Computed values

compound, space group, theory, result
trigonal Cl6 Li1 Na1 Pa1, "P3̄1c, trigonal", r²SCAN+rVV10, unit cell volume (18 atoms) 461.2 Å³
VCo5Cu2, I4/mmm, PET-OMat-S (machine-learned potential), unit-cell volume (Z = 2) 179.1 Å³
cubic cadmium telluride, -, r²SCAN+D4, volume of the conventional unit cell (8 atoms) 278.4 Å³
tetragonal C1 N3 Nb2 V2, "P4mm, tetragonal", HSEsol, cell volume V 76.37 Å³; number of atoms in the cell 8; volume per atom 9.547 Å³
RbCaSb, P4/nmm, DFT (PBE), unit cell volume 250.1 Å³; number of atoms in the cell 6
tetragonal B2 C1 Ni2 Sr1, "I4/mmm, tetragonal", r2SCAN meta-GGA, cell volume V (Z = 2) 138.6 Å³
rhombohedral Ni1 O6 Ti2 Zn1, "R3, rhombohedral", PET-OMat-S (machine-learned potential), "unit cell volume (hexagonal axes, Z = 3) 315.8 Å³; volume per atom 10.53 Å³"
TiV4AlC2, P-6m2, TM, volume of the conventional unit cell 96.59 Å³; number of atoms in the cell 8; volume per atom 12.07 Å³
tetragonal rutile vanadium dioxide, -, DFT (PBEsol), cell volume V 57.66 Å³; number of atoms in the cell 6; volume per atom 9.610 Å³
rhombohedral Mo2 N3 V1, "R32, rhombohedral", OFR2, "volume of the unit cell (hexagonal axes, 18 atoms) 171.6 Å³; volume per atom 9.533 Å³"
orthorhombic Al1 N3 Sc2, "Immm, orthorhombic", PET-OMat-S (machine-learned potential), unit cell volume 127.2 Å³; number of formula units Z 2
Mg3Hf4N8, R-3m, r2SCAN meta-GGA, volume of the conventional unit cell (hexagonal axes) 540.5 Å³; number of atoms in the cell 45